First-principles data

tetragonal Mn6Sn2CN in P4/mmm / r²SCAN / energy above hull 0.0 meV/atom / cohesive energy 4.06 eV/atom / states at Fermi level 0.33 per eV per atom / unenhanced Sommerfeld coefficient 7.8 mJ/(mol K²) / density 7.10 g/cm³ / formation energy with spin-orbit coupling -0.229 eV/atom
tetragonal La2AsTe in P4/mmm / PET-OMAD-S (machine-learned potential) / lowest optical phonon at the zone centre (negative if imaginary) 41.36 cm⁻¹ / mean linear thermal expansion coefficient at 300 K 12.30 10⁻⁶/K / thermal expansion coefficient across the c axis at 300 K 11.47 10⁻⁶/K / thermal expansion coefficient along the c axis at 300 K 13.96 10⁻⁶/K / mean Grüneisen parameter at 300 K 1.870 / heat capacity at constant pressure at 300 K 99.60 J/(mol K)